Simulation summary

Formula, Symmetry, Theory, Result
Heusler Ni2VSn, Fm-3m, revPBE+D3, conventional cell volume 210.4 Å³; number of formula units Z 4
Cs2NaLiZn2O4, Cm, AM05, conventional cell volume (20 atoms) 327.9 Å³
K2OsCl5Br, I4mm, GGA-PBE, conventional cell volume (18 atoms) 512.6 Å³
ZnInPTe, R3m, r²SCAN, "conventional cell volume (hexagonal axes, Z = 3) 324.9 Å³"
TeSe, C2, PET-MAD-S 1.6+D3(BJ) (machine-learned potential), conventional cell volume 367.2 Å³; number of formula units Z 6
Sr2Cu, Pnma, r²SCAN+rVV10, conventional cell volume 454.1 Å³; number of atoms in the cell 12; volume per atom 37.84 Å³
SrTiO2, I4/mmm, r²SCAN+U, conventional cell volume (Z = 8) 477.1 Å³
wurtzite ZnTe, P6_3mc, r²SCAN, conventional cell volume (Z = 2) 113.4 Å³